DFT results

We ran GGA-PBEsol on Nb3O5 (P1) and found that its atomic volume is 11.8 A^3/atom. We ran r2SCAN+D4 on Na3Li(SO4)2·6H2O (R3c) and found that its atomic volume is 9.4 A^3/atom.